When conduction electrons in hexagonal LaPdP [No. 194] is calculated with r²SCAN+SOC (remark: The undoped crystal's own electrons and holes change the coefficient by 10 μV/K or more up to 10²¹ per cm³ at 300 K, up to 10²¹ at 600 K and up to 10²¹ at 900 K, and the second set's often at heavier doping and lower temperature too. Those values hang on the overlap, and on giving electrons and holes the same relaxation time. r2SCAN can close a real gap. HSE06 gives these bands no gap), the Seebeck coefficient at 900 K (doping 1e+19 per cm³) is -7 μV/K and the Seebeck coefficient at 900 K (doping 1e+21 per cm³) is -28 μV/K.

When conduction electrons in orthorhombic CoAs₂ [No. 58] is calculated with r²SCAN+SOC (remark: The undoped crystal's own electrons and holes change the coefficient by 10 μV/K or more up to 10²¹ per cm³ at 300 K, up to 10²¹ at 600 K and up to 10²¹ at 900 K, and the second set's often at heavier doping and lower temperature too. Those values hang on the overlap, and on giving electrons and holes the same relaxation time. r2SCAN can close a real gap. HSE06 gives these bands no gap), the Seebeck coefficient at 900 K (doping 1e+18 per cm³) is -23 μV/K, the Seebeck coefficient at 900 K (doping 1e+19 per cm³) is -23 μV/K, the Seebeck coefficient at 900 K (doping 1e+20 per cm³) is -22 μV/K and the Seebeck coefficient at 900 K (doping 1e+21 per cm³) is -21 μV/K.